Computed values

formula	space group	theory	result
tetragonal CuGaSnSe4	I-4	r2SCAN meta-GGA	refractive indices for light polarised (across c) 3.016; refractive indices for light polarised (along c) 3.062
orthorhombic Fe6PdPt5	Immm	r²SCAN+SOC	magnetic anisotropy constant 9.11 MJ/m³; magnetic anisotropy energy 1.6 meV per magnetic atom; magnetic anisotropy field 15 T; magnetic hardness parameter 2.26; bound on the energy product 447 kJ/m³; spin magnetisation 1.50 T